Computed values

r²SCAN run on AlTi8C4 (I4/m) finished: isochoric heat capacity (50 K) = 21 J/(mol K), isochoric heat capacity (100 K) = 95 J/(mol K), isochoric heat capacity (200 K) = 198 J/(mol K), isochoric heat capacity (298 K) = 248 J/(mol K), isochoric heat capacity (600 K) = 300 J/(mol K), isochoric heat capacity (1000 K) = 316 J/(mol K)
r2SCAN+rVV10 run on SO3 (P2_1/c) finished: isochoric heat capacity (50 K) = 13.2 J/(mol K), isochoric heat capacity (100 K) = 26.0 J/(mol K), isochoric heat capacity (200 K) = 47.2 J/(mol K), isochoric heat capacity (298 K) = 61.6 J/(mol K), isochoric heat capacity (600 K) = 83.2 J/(mol K), isochoric heat capacity (1000 K) = 92.4 J/(mol K)